First-principles data

r²SCAN's bands fitted to HSE06's (with spin-orbit coupling) predicts that BeCu2GeSe4 (I-4, no. 82) (temperature: 600, bands: hse06, carriers: electrons, doping: 19) has a bandgap of the input band structure (HSE06 with SOC) of 1.48 eV.